Computed values

[r2SCAN meta-GGA] InAuPt₆ [No. 123]: DOS at E_F = 0.94 per eV per atom
[r2SCAN meta-GGA] Ta6MoPt [I4/mmm]: B_0 = 230 GPa